Calculated properties

| formula | space group | functional | result |
|---|---|---|---|
| Be3N2 | Ia-3 | r2SCAN | mean on site force constant (Be) 236 N/m; mean on site force constant (N) 358 N/m |
| tetragonal SnCaS2F | P4/nmm, no. 129 | r2SCAN+rVV10 | mean on site force constant (Ca) 115 N/m; mean on site force constant (Sn) 120 N/m; mean on site force constant (S) 84 N/m; mean on site force constant (F) 100 N/m |
| BiScTeO6 | P-31c | r2SCAN | mean on site force constant (Bi) 133 N/m; mean on site force constant (Sc) 264 N/m; mean on site force constant (Te) 714 N/m; mean on site force constant (O) 201 N/m |
| trigonal TaAl3Sr3Si2O14 | P321, no. 150 | r2SCAN | mean on site force constant (Sr) 112 N/m; mean on site force constant (Al) 422 N/m; mean on site force constant (Ta) 534 N/m; mean on site force constant (Si) 757 N/m; mean on site force constant (O) 288 N/m |
| tetragonal Ga2GeSe | I-42d, no. 122 | r2SCAN | mean on site force constant (Ga) 130 N/m; mean on site force constant (Ge) 185 N/m; mean on site force constant (Se) 111 N/m |
| orthorhombic Al2Rb2Si3O10 | Fdd2, no. 43 | r2SCAN | mean on site force constant (Rb) 26 N/m; mean on site force constant (Al) 474 N/m; mean on site force constant (Si) 777 N/m; mean on site force constant (O) 352 N/m |
| rhombohedral NiAgF3 | R-3c, no. 167 | r2SCAN+U | mean on site force constant (Ag) 53 N/m; mean on site force constant (Ni) 227 N/m; mean on site force constant (F) 100 N/m |
| monoclinic AgSiF5 | C2/c, no. 15 | r2SCAN | mean on site force constant (Ag) 51 N/m; mean on site force constant (Si) 613 N/m; mean on site force constant (F) 193 N/m |